A15 Cr₃Si by DFT-PBE -> cell volume (8 atoms) 91.92 Å³
CrCo (Pnma) by PET-MAD-S 1.6 (machine-learned potential) -> cell volume (Z = 4) 84.50 Å³
CrHfO₅ (C222₁) by r2SCAN+rVV10 -> volume of the conventional unit cell 349.2 Å³, number of formula units Z 4
Ag₂Sb (P4/nmm) by DFT-PBEsol -> unit cell volume 121.3 Å³, number of atoms in the cell 6
TiV₂O₄ (Cmmm) by r2SCAN+rVV10 -> conventional cell volume 147.3 Å³, number of atoms in the cell 14
K₂NaGaAs₂ (Ibam) by PET-OMat-S (machine-learned potential) -> cell volume 682.1 Å³, number of atoms in the cell 24, volume per atom 28.42 Å³
LaRuGeN (P4/nmm) by TM -> volume of the conventional unit cell (8 atoms) 137.3 Å³, volume per atom 17.16 Å³
BaSnZr2O6 (P4/mmm) by DFT-PBE -> unit-cell volume (10 atoms) 148.8 Å³
TaNb₅W₄Mo₄ (Amm2) by DFT-PBEsol -> unit cell volume 455.5 Å³, number of atoms in the cell 28
Ag₃AuZn₃ (Cmmm) by DFT-r2SCAN -> unit cell volume (28 atoms) 470.1 Å³
Ti₂TaS₂Se₄ (P3m1) by r2SCAN+D3(BJ) -> unit cell volume (9 atoms) 195.9 Å³
Fe4Pt (I4/m) by DFT-r2SCAN -> unit cell volume (10 atoms) 126.1 Å³
La₂ScAlO₆ (P4/mmm) by DFT-PBE -> cell volume 123.3 Å³, number of formula units Z 1, volume per atom 12.33 Å³
NaBiS2 (R-3m) by DFT-r2SCAN -> cell volume V (hexagonal axes, Z = 3) 286.7 Å³, volume per atom 23.89 Å³
HfAuAl (F-43m) by r2SCANh -> unit-cell volume (Z = 4) 243.2 Å³
Zr₂V₂GeSi (P4mm) by DFT-PBEsol -> unit cell volume 97.09 Å³, number of formula units Z 1
Be₂Cd₂STe₃ (Pmm2) by DFT-PBEsol -> cell volume 203.0 Å³, number of formula units Z 1
Zr3PdPt2Zn3In3 (Imm2) by PET-OMAD-S (machine-learned potential) -> unit cell volume 420.4 Å³, number of formula units Z 2
Sb₂AsSe₂ (C2/m) by r2SCAN+D4 -> conventional cell volume 536.0 Å³, number of atoms in the cell 20
K₁₆CoMo₇O₃₂ (Pm) by r2SCAN+U -> cell volume (Z = 1) 1029 Å³
Sr₂CoGe (R3m) by DFT-HSE06 -> unit cell volume (hexagonal axes) 374.5 Å³, number of formula units Z 3, volume per atom 31.21 Å³
ThRu₂Al₁₀ (Cmcm) by DFT-r2SCAN -> volume of the unit cell 850.7 Å³, number of atoms in the cell 52
La₂YCrO₆ (P2₁/c) by r2SCAN+U -> volume of the unit cell 270.6 Å³, number of formula units Z 2
Cs2MgC2O6 (R-3m) by DFT-PBEsol (remark: doubtful: it relaxed to a cell whose proportions differ from the given one's by over 8%) -> volume of the conventional unit cell (hexagonal axes) 508.8 Å³, number of atoms in the cell 33, volume per atom 15.42 Å³
Cu3Nb4O13 (P-1) by DFT-r2SCAN -> volume of the conventional unit cell 281.0 Å³, number of formula units Z 1
Ca₂Pd₃Ag (R-3m) by DFT-HSE06 -> unit cell volume (hexagonal axes, Z = 3) 357.0 Å³
PtCOI2 (P-1) by r2SCAN+D4 -> volume of the conventional unit cell 299.9 Å³, number of atoms in the cell 10, volume per atom 29.99 Å³
SrFe3O4 (Pm-3n) by r2SCAN+U -> unit-cell volume 198.7 Å³, number of atoms in the cell 16
alpha-PbO2-type GeO₂ by DFT-HSE06 -> unit cell volume (Z = 4) 109.0 Å³, volume per atom 9.085 Å³
SnSi5 (C2/m) by ωB97X -> unit cell volume (Z = 4) 512.0 Å³, volume per atom 21.33 Å³
NaCuSe (P4/nmm) by PET-OMat-S (machine-learned potential) -> volume of the unit cell (6 atoms) 114.9 Å³
ZnCrF6 (R-3) by GAM -> unit cell volume (hexagonal axes, 24 atoms) 311.7 Å³